Computed values

BaSrHf2O6 in Amm2 by GGA-PBEsol -> volume of the unit cell 277.8 Å³, number of formula units Z 2
NbBi₃O₇ in C222₁, No. 20 by r²SCAN -> cell volume (44 atoms) 654.7 Å³
W₂Se₃Te in Imm2, No. 44 by PBE+D3(BJ) -> volume of the conventional unit cell 505.4 Å³, number of atoms in the cell 24, volume per atom 21.06 Å³
Al₃P₂As in P3m1, No. 156 by PET-OMat-S (machine-learned potential) -> cell volume V (6 atoms) 130.4 Å³, volume per atom 21.73 Å³
MoYSbO₇ in C2/c, No. 15 by r2SCAN+rVV10 -> cell volume 1026 Å³, number of atoms in the cell 80, volume per atom 12.82 Å³
InAu₂Pd in P3m1, No. 156 by WC -> unit cell volume (Z = 1) 71.05 Å³
NiCo₄RuFe₄ in Pm, No. 6 by GGA-PBEsol -> volume of the conventional unit cell 111.7 Å³, number of formula units Z 1
Sr₃O₅C in I4/mcm, No. 140 by r²SCAN -> unit cell volume 465.5 Å³, number of atoms in the cell 36
MgCaP₂Te₆ in R3, No. 146 by HSE06+D3 -> conventional cell volume (hexagonal axes) 957.2 Å³, number of formula units Z 3
WKCsF₆ in F4̄3m, No. 216 by CHGNet 0.3.0 (machine-learned potential) -> unit cell volume 750.4 Å³, number of formula units Z 4
chromium ditelluride (CrTe₂) in Pa3̄, No. 205 by SevenNet-0 (machine-learned potential) -> unit cell volume 294.7 Å³, number of formula units Z 4
FeBa₃Sb₂O₆ in P3̄m1, No. 164 by GGA-PBEsol (remark: not the ground state) -> unit cell volume 198.4 Å³, number of formula units Z 1
K2NiF4-type Ca2GeO4 in I4/mmm by r2SCAN0 -> volume of the unit cell 159.9 Å³, number of atoms in the cell 14
ScCs₃Cl₆ in Fm3̄m, No. 225 by r²SCAN -> unit cell volume (40 atoms) 1494 Å³, volume per atom 37.36 Å³
TlAgMnSnI6 in R3 by MACE-MPA-0 (machine-learned potential) -> cell volume (hexagonal axes) 1176 Å³, number of atoms in the cell 30
Ta2Mo2Fe3 in P6/mmm by r²SCAN -> conventional cell volume (7 atoms) 100.3 Å³
Zn₄Ba₃Ge₂ in C2/m, No. 12 by PET-OMAD-S (machine-learned potential) -> volume of the conventional unit cell 482.0 Å³, number of formula units Z 2
SnTa in P4/m, No. 83 by r²SCAN -> cell volume 199.8 Å³, number of formula units Z 5
MnInMgCl₆ in P312, No. 149 by r²SCAN -> volume of the unit cell 214.8 Å³, number of atoms in the cell 9
BiPtNbO5 in Pm by r2SCAN+rVV10 -> cell volume (8 atoms) 117.0 Å³
In2SbAs in P-4m2 by r²SCAN -> volume of the conventional unit cell 127.2 Å³, number of formula units Z 1
KCu₂(SO₄)₂(OH)·H₂O in Cm, No. 8 by r²SCAN -> cell volume 381.2 Å³, number of atoms in the cell 36
AlCu₄Ti in F4̄3m, No. 216 by r²SCAN -> unit cell volume (Z = 4) 311.0 Å³
Al₃CuCo₂ in P4/mmm, No. 123 by r2SCAN+rVV10 -> conventional cell volume (Z = 1) 70.23 Å³